Formula, Symmetry, System, Method, Remark, Result
HfZr3Se6Te2, P3m1, -0.75% biaxial strain in the (0001) plane, rVV10, -, lowest optical phonon at the zone centre (negative if imaginary) 16.03 cm⁻¹
SiAs4Se8, F-43m, As_Si, r2SCAN+rVV10 with HSE06 band edges, -, transition level above valence band (+1/-1) 0.22 eV; transition level below conduction band (+1/-1) 0.81 eV
Cr3RhAs4, P2/m, -, r2SCAN meta-GGA, -, states at the Fermi level 0.40 per eV per atom
PdCoIn4, P4/mmm, -, PET-OMat-S (machine-learned potential), -, shear modulus (Hill average) 19.54 GPa; Young's modulus (Hill average) 54.12 GPa; elastic constant C11 107.6 GPa; elastic constant C12 65.81 GPa; elastic constant C13 65.85 GPa; elastic constant C33 95.06 GPa
LaMgZn2Al, I-4m2, -, r2SCAN meta-GGA, -, field gradient Vzz (La) 7.26 ×10²¹ V/m²; field gradient's asymmetry (La) 0.00; quadrupole coupling size (La) 36.1 MHz; highest NQR line (La) 7.75 MHz; field gradient Vzz (Mg) -0.85 ×10²¹ V/m²; field gradient's asymmetry (Mg) 0.00
Er2MnC4, P-1, -, r2SCAN meta-GGA, -, elastic constant (C45) -2.5 GPa; elastic constant (C46) 5.7 GPa; elastic constant (C56) -7.9 GPa
Mg2Ir5GeB2, P4/mbm, -, r2SCAN meta-GGA, -, volume 13 Å³/atom
Hf6AgAs2, P-62m, -, r2SCAN meta-GGA, -, states at Fermi level with spin-orbit coupling 0.63 per eV per atom
rock-salt ScS, Fm-3m, dilute Cu solute, r2SCAN meta-GGA, it replaces S; with a chemical potential of -4.1 eV for the replaced atom, heat of solution from its element -0.37 eV
TlUBr4, C2/c, -, r2SCAN+U shifted to the HSE06 gap, -, electronic permittivity 22.1; refractive index at 589 nm 2.11; birefringence at long wavelengths 5.457; birefringence at 589 nm 0.274; onset of direct absorption at 1 per μm 0.21 eV; theoretical onset above band gap 0.01 eV
Ca2Pt2Zn3Ga, Cm, -, r2SCAN meta-GGA, -, plasma frequency 4.44 eV; rms Fermi velocity 5.76 ×10⁵ m/s; resistivity times mean free path 16.0 ×10⁻¹⁶ Ω m²; lowest plasma frequency 2.51 eV; highest plasma frequency 5.19 eV; resistivity times mean free path along best axis 10.8 ×10⁻¹⁶ Ω m²
CaLa2BiO6, R3, -, r2SCAN meta-GGA, -, formation energy -2.8 eV/atom
MgMnSc2O6, R-3, -, r2SCAN+U, -, Curie temperature 8.2 K; mean field temperature 12 K; Curie Weiss temperature 12 K; magnon bandwidth 4.3 meV; spin wave stiffness 6.8 meV Å²; exchange stiffness 0.08 pJ/m
Ca2Pt6Si3, P-62m, -, r2SCAN meta-GGA, -, unscreened plasma energy of free electrons 3.40 eV; least unscreened plasma energy over polarisations 2.90 eV; lowest plasmon 13.09 eV; plasmonic quality −ε1/ε2 at 633 nm 0.05; sunlight absorbed by an opaque piece 44 %; daylight through a 10 nm film 27 %
TaMoAuAl5, Pmm2, -, PET-MAD-S 1.6 (machine-learned potential), -, volume 15 Å³/atom
Rb5NaSOTe, P4mm, -, HISS, -, shear modulus (Hill average) 2.96 GPa; Young's modulus (Hill average) 8.32 GPa; highest zone-centre vibration of the computed cell 440.8 cm⁻¹; energy of mixing from Rb5NaO2Te and Rb5NaS2Te in the P4/mmm structure 3.511 meV/atom; Poisson's ratio (Hill average) 0.405
"NaCl (100) (Fm-3m)/LaCuOS (001) (P4/nmm), coincidence cell 2", -, -, r2SCAN+rVV10, -, work of separation 0.729 J/m²; shortest distance across 2.38 Å; interface dipole -0.977 eV
ZnICl, Cmmm, -, r2SCAN+rVV10, -, electron mass (along c) 0.19 m_e; electron mass (along b) 0.37 m_e; electron mass (along a) 0.61 m_e
FeNi2Zn, Fm-3m, "double counting: fixed, bands: r2scan, kelvin: 600", r2SCAN+DMFT at 600 K with a fixed double counting, -, "magnetic ions' share of the states at the poorer edge of the gap by DMFT, taken as 0 if there is no gap or a wide band sets it 0.00 %; mean lasting moment of the Fe atoms by DMFT 2.44 μB"
YMgAg, P-62m, "(10-10) surface, top layer Mg, then Ag", r2SCAN meta-GGA, -, work function 3.6 eV
RbTl2RuF6, Pmmn, -, r2SCAN meta-GGA, -, net magnetic moment 0.0 μB/atom
lithium aluminum diselenide (LiAlSe2), P-4m2, -, PBEsol on HSE06 bands + spin-orbit coupling, -, electron mobility at 300 K (mean over directions) 370.5 cm²/(V s); electron mobility at 300 K (in the basal plane) 380.2 cm²/(V s); electron mobility at 300 K (along c) 350.9 cm²/(V s); hole mobility at 300 K (mean over directions) 11.97 cm²/(V s); hole mobility at 300 K (in the basal plane) 14.61 cm²/(V s); hole mobility at 300 K (along c) 6.708 cm²/(V s)
Sr6Y2Al4O15, C2, Mn on Y's site, HSE06 hybrid DFT, -, transition level above valence band (+1/0) 1.11 eV; transition level below conduction band (+1/0) 4.62 eV; transition level above valence band (0/-1) 2.45 eV; transition level below conduction band (0/-1) 3.27 eV
Y6AlCr2N3, C2/m, -, AM05, not the ground state; doubtful: it includes the strain energy of another functional's geometry, formation energy -0.7 eV/atom